At the phonons at Γ and the response to a field (r2SCAN+rVV10) level, Ag2BeGeTe4 (I-4) (temperature: 300, bands: hse06, carriers: electrons, doping: 19) shows a static permittivity, as AMSET was given it of 13.0 and a polar phonon's effective energy of 20 meV.
At the phonons at Γ and the response to a field (r2SCAN+rVV10) level, InSiSe3 (P-31m) shows a static permittivity, as AMSET was given it of 13.2 and a polar phonon's effective energy of 23 meV.
According to phonons at Γ and the response to a field (r2SCAN), TiAuIn (F-43m) (temperature: 600, bands: hse06, carriers: electrons, doping: 19) has a static permittivity, as AMSET was given it of 29.1 and a polar phonon's effective energy of 26 meV.
At the phonons at Γ and the response to a field (r2SCAN+rVV10) level, PtS2 (P-3m1) shows a static permittivity, as AMSET was given it of 16.2 and a polar phonon's effective energy of 40 meV.